Simulation summary

[DFT-r2SCAN] NbCuO3Cl in #2: unit cell volume = 172.4 Å³, number of atoms in the cell = 12
[MACE-MPA-0 (machine-learned potential)] alpha-tin in #227: unit cell volume (8 atoms) = 286.4 Å³
[DFT-r2SCAN] Fe3Si4As3 in #166: unit cell volume (hexagonal axes, 60 atoms) = 803.4 Å³
[DFT-PBEsol] InSc2YN4 in #139: conventional cell volume = 197.4 Å³, number of formula units Z = 2, volume per atom = 12.34 Å³
[DFT-r2SCAN] Ir3BaAs2 in #191: conventional cell volume (Z = 1) = 111.5 Å³, volume per atom = 18.59 Å³
[DFT-r2SCAN] BaNa2Si4 in #46: cell volume = 1473 Å³, number of formula units Z = 8
[DFT-r2SCAN] MgBi4O8 in P-1: unit cell volume = 198.0 Å³, number of atoms in the cell = 13
[DFT (LDA)] L21 Fe2TiGe: unit cell volume = 182.3 Å³, number of formula units Z = 4